crystal; space group; functional; calculated E_gap [eV]
Cu2Au2Zn7; C2/m; r2SCAN meta-GGA; 0.00
Ca2Sn2Se5; Cmc2_1; HSE06 hybrid DFT; 0.43